{"formula": "Na6MgS4", "sg": "P63mc", "case": "N incorporated on the S sublattice, Wyck. 2b, frac. coords. 1/3 2/3 0.06", "xc": "r2SCAN with HSE06 band edges", "number of unpaired electrons (q = +2)": 1, "number of unpaired electrons (q = 0)": 1, "number of unpaired electrons (q = -1)": 0.00}
{"formula": "CaTiTeO6", "sg": "P312", "case": "Cr incorporated on the Ti sublattice", "xc": "r2SCAN with HSE06 band edges", "number of unpaired electrons (q = +2)": 0.00, "number of unpaired electrons (q = +1)": 1, "number of unpaired electrons (q = 0)": 2, "number of unpaired electrons (q = -1)": 3}
{"formula": "yttrium selenide fluoride", "sg": "P21/m", "case": "Cl incorporated on the Se sublattice, Wyckoff position 2e at (0.16, 0.25, 0.99)", "xc": "r2SCAN with HSE06 band edges", "remark": "further charges may be stable", "number of unpaired electrons (q = +1)": 0.00, "number of unpaired electrons (q = 0)": 1}
{"formula": "3C-gallium(III) phosphide", "case": "Ni incorporated on the Ga sublattice", "xc": "r2SCAN with HSE06 band edges", "remark": "further charges may be stable", "number of unpaired electrons (q = 0)": 3, "number of unpaired electrons (q = -1)": 2, "number of unpaired electrons (q = -2)": 1, "number of unpaired electrons (q = -3)": 0.00}
{"formula": "SrSnTeO6", "sg": "P312", "case": "vacancy on the Sn sublattice", "xc": "r2SCAN with HSE06 band edges", "number of unpaired electrons (q = +2)": 0.00, "number of unpaired electrons (q = +1)": 1, "number of unpaired electrons (q = 0)": 0.00, "number of unpaired electrons (q = -1)": 1, "number of unpaired electrons (q = -2)": 0.00, "number of unpaired electrons (q = -3)": 1}
{"formula": "strontium pyrotantalate", "sg": "Cmcm", "case": "vacancy on the O sublattice, Wyck. 8f, x/a = 0, y/b = 0.21, z/c = 0.01", "xc": "r2SCAN with HSE06 band edges", "remark": "further charges may be stable; The perfect crystal gains by a distortion that a defect or a carrier set off in another calculation, so it is probably unstable at 0 K, and these numbers are for the undistorted form", "number of unpaired electrons (q = +2)": 0.00, "number of unpaired electrons (q = +1)": 1}
{"formula": "Mg2CdS3", "sg": "Fdd2", "case": "vacancy on the Mg sublattice, Wyckoff position 8a (0, 0, 0)", "xc": "r2SCAN with HSE06 band edges", "remark": "further charges may be stable", "number of unpaired electrons (q = +4)": 0.00, "number of unpaired electrons (q = +2)": 0.00, "number of unpaired electrons (q = -1)": 1, "number of unpaired electrons (q = -2)": 0.00}
{"formula": "cristobalite-type boron arsenate", "sg": "I-4", "case": "interstitial B", "xc": "r2SCAN with HSE06 band edges", "number of unpaired electrons (q = +3)": 0.00, "number of unpaired electrons (q = +2)": 1}